RbInSn2Cl6 (C2/c)
functional: r2SCAN+rVV10
unit cell volume: 1249 Å³
number of atoms in the cell: 40

YAgS2 (R3m)
functional: r2SCAN
unit cell volume (hexagonal axes, 12 atoms): 284.5 Å³
volume per atom: 23.71 Å³

Ag4SnSb (P4mm)
functional: PET-MAD-S 1.6 (machine-learned potential)
unit cell volume (6 atoms): 124.8 Å³

RbScSSe (R3m)
functional: HSE06
unit cell volume (hexagonal axes, Z = 3): 311.0 Å³

TiPdB (Cmcm)
functional: r2SCAN
unit cell volume: 142.8 Å³
number of formula units Z: 4

Cu3Sc3SeS5 (P31m)
functional: SOGGA
remark: doubtful: it relaxed to a cell whose proportions differ from the given one's by over 8%
unit cell volume (Z = 1): 236.2 Å³

Ga4NAs3 (P-43m)
functional: vdW-DF2
unit cell volume: 180.9 Å³
number of atoms in the cell: 8
volume per atom: 22.61 Å³

CaHfN2 (P4/nmm)
functional: PET-OMat-S (machine-learned potential)
unit cell volume (Z = 2): 127.3 Å³